Simulation summary

formula; space group; system; theory; remark; result; experiment
CrPd₆Au₅; P2/m, monoclinic; -; r²SCAN; -; volume 15.9 Å³/atom; -
ordered MgSn₀.₅Si₀.₅As₂; I-4, tetragonal; T = 300 K; r²SCAN+rVV10; -; "lattice thermal conductivity 13 W/(m K); isotopically pure lattice thermal conductivity 14 W/(m K); lattice thermal conductivity in 100 nm grains 5.1 W/(m K); lattice thermal diffusivity 9.0 mm²/s; isochoric heat capacity 1.49 MJ/(m³ K); heat capacity weighted anharmonic linewidth percent of frequency 0.66"; -
Ce3CI5; P-1; -; r²SCAN+U; -; mean electron effective mass 5.30 m_e; -
MgGeAs₂(110) (I-42d)/CuInSe₂(110) (I-42d) heterojunction; -; -; r²SCAN+rVV10 with HSE06 band edges; not checked against measurements; "valence offset (film less substrate) 0.07 eV; conduction offset (film less substrate) 0.84 eV"; -
CaTi₈S₁₆; P-3m1, trigonal; -; r²SCAN+rVV10; -; "nearest neighbours (Ti–S) 2.39 Å; nearest neighbours (Ca–S) 2.79 Å"; -
Mg₂Ni₇Al₁₂; P-6, hexagonal; -; r²SCAN; -; "interband ε2 (0.5 eV) 86; interband ε2 (0.75 eV) 59; interband ε2 (1 eV) 44; interband ε2 (1.25 eV) 32; interband ε2 (1.5 eV) 30; interband ε2 (2 eV) 20"; -
α-Al2O3; R-3c; C on Al's site next to Ca on Al's site; HSE06; -; "transition level above valence band (+1/0) 1.04 eV; transition level below conduction band (+1/0) 7.07 eV; transition level above valence band (0/-1) 5.25 eV; transition level below conduction band (0/-1) 2.86 eV; transition level above valence band (-1/-2) 5.40 eV; transition level below conduction band (-1/-2) 2.71 eV"; -
Cs₄SbBr; C2/c, monoclinic; -; r²SCAN+rVV10; -; "energy above hull 66 meV/atom; cohesive energy 2.24 eV/atom; density 3.96 g/cm³; formation energy with spin-orbit coupling -1.008 eV/atom"; -
TaNb3In; C2/m; -; r²SCAN; -; formation energy -0.01 eV/atom; -
GaP/In0.125Al0.375Ga0.5P on Al0.0625Ga0.9375P(001); -; -; HSE06 + spin-orbit coupling; -; "electron barrier from the first layer into the second -0.246 eV; hole barrier from the first layer into the second 0.120 eV; calculated first layer's gap 2.213 eV; calculated second layer's gap 2.087 eV"; -
Co₂FeGa; Fm-3m, cubic; -; r²SCAN; -; net magnetic moment 1.29 μB/atom; saturation moment per atom = 1.3 μB (low temperature compared to Tc, SQUID magnetometry)
V₃Sb₂S₆; P6₃/mcm, hexagonal; -; r²SCAN; -; "mean phonon frequency (V) 276 cm-1; mean phonon frequency (Sb) 81 cm-1; mean phonon frequency (S) 288 cm-1"; -
LuNi4B; P6/mmm; -; r²SCAN; -; "shear modulus 86.6 GPa; Young's modulus 224 GPa; Poisson ratio 0.30; density 9.85 g/cm³; hydrostatic bulk modulus 183 GPa; universal anisotropy index 0.05"; -
ZrFe₂Si₂; I4/mmm, tetragonal; -; r²SCAN; -; states at the Fermi level 0.26 per eV per atom; -
ZrO2; Pca21; Be on Zr's site; HSE06; -; "transition level above valence band (0/-2) 1.60 eV; transition level below conduction band (0/-2) 3.90 eV"; -
LaRu2P2; I4/mmm; -; r²SCAN; -; "superconducting temperature at other mu star (0.10) 4.5 K; superconducting temperature at other mu star (0.16) 2.2 K"; -
ZrTiN₂O; C2/m, monoclinic; -; r²SCAN; without LO-TO splitting; highest zone-center phonon frequency 675 cm-1; -
AgBS₂; C2/c, monoclinic; -; PET-OMat-S+D3(BJ) (machine-learned potential); without LO-TO splitting; highest zone-center phonon frequency 799 cm-1; -
ordered Zr₀.₅Ti₀.₅Si; P2₁/m, monoclinic; -; LDA; doubtful: it includes the strain energy of another functional's geometry; formation energy -0.89 eV/atom; -
Hf2TiNi4Sb4; I-42m; -; r²SCAN; -; "electron mass (in the ab plane) 1.4 m_e; electron mass (along c) 0.56 m_e"; -
Lu₂Si₂Se₇; C2/m, monoclinic; -; HSE06; -; calculated band gap 1.34 eV; -
La₃AgGeTe₇; P6₃, hexagonal; -; r²SCAN+rVV10; -; bulk modulus 46 GPa; -
Na₃TaF₈; C2/c, monoclinic; +2% (100) biaxial strain; B1WC; -; calculated smallest direct gap 6.813 eV; -
RbFe₂As₂; I4/mmm, tetragonal; -; r²SCAN; -; volume 22.8 Å³/atom; -